Task: estimate the r2SCAN meta-GGA result for the V_{Sn}–Nb_{Sn} complex in rutile stannic oxide (P42/mnm, #136) (remark: Nb_Sn–v_Sn can rearrange into a lower defect; v_Sn can rearrange into a lower defect).
Answer: E_b (energy cost of separating the pair) for (Nb_{Sn}-V_{Sn})[2-] from Nb_{Sn}[+] + V_{Sn}[3-] 2.81 eV

Task: estimate the DFT (PBEsol) result for orthorhombic ScRh2Ga (Cmcm, #63).
Answer: volume per atom 15.2 Å3/atom